Calculated properties

- orthorhombic ErFe4Ge2 [Pnnm, No. 58]: DFT (r2SCAN) conventional cell volume 207.6 Å³, number of formula units Z 2, volume per atom 14.83 Å³
- CaPdF6 [R-3]: PET-MAD-S 1.6 (machine-learned potential) (remark: doubtful: it relaxed to a cell whose proportions differ from the given one's by over 8%) conventional cell volume (hexagonal axes, Z = 3) 335.3 Å³
- orthorhombic Nb2O5 [Cmcm, No. 63]: rev-vdW-DF2 conventional cell volume 399.1 Å³, number of formula units Z 4
- rhombohedral Cr2RuN [R3m, No. 160]: DFT (r2SCAN) conventional cell volume (hexagonal axes) 131.0 Å³, number of atoms in the cell 12
- orthorhombic In4GaP4As [Imm2, No. 44]: GFN1-xTB (tight binding) conventional cell volume 515.2 Å³, number of formula units Z 2, volume per atom 25.76 Å³
- orthorhombic In4GaP3As2 [Imm2, No. 44]: hybrid DFT (HSE06) conventional cell volume 507.7 Å³, number of formula units Z 2, volume per atom 25.38 Å³
- orthorhombic CaPtPb2O6 [Cmmm, No. 65]: DFT (LDA) conventional cell volume 280.4 Å³, number of formula units Z 2
- monoclinic ordered Zr0.8Ti0.2O [C2/m, No. 12]: DFT-PBEsol conventional cell volume (20 atoms) 252.7 Å³